Computed values

crystal; symmetry; method; lattice constant a [Å]; lattice constant b [Å]; lattice constant c [Å]; cell angle β [degrees]
Cs2CO3; P21/c; r2SCAN; 6.108; 10.110; 8.315; 97.11